monticellite (CaMgO$_4$Si) (Pnma) by HSEsol -> C33 238 GPa, C44 65.7 GPa, C66 53.3 GPa
Ga$_2$MgSe$_4$ (P$\bar{4}$2m) by GGA-PBEsol -> C33 50.68 GPa, C44 21.99 GPa, polycrystalline Poisson's ratio ν (Hill average) 0.292, polycrystalline longitudinal elastic wave velocity v$_l$ 3.816 km/s, polycrystalline shear wave velocity 2.069 km/s, Debye temperature from elastic constants 235.6 K
EuO (Fm$\bar{3}$m) by vdW-DF-cx -> C33 239 GPa, C44 56.2 GPa, C66 56.2 GPa; vs experiment: C44 = 54.2 GPa (78 K)
CdLaCuGa2 (I-4m2) by GGA-PBEsol -> C33 127.6 GPa, C44 52.14 GPa, direction-averaged ω$_p$ 5.296 eV, bare in-plane plasma frequency ω$_p$,ab 4.925 eV, Drude plasma energy ħω_p along the c axis 5.971 eV, directionally averaged resistivity–mean free path product 13.90 10⁻¹⁶ Ω m²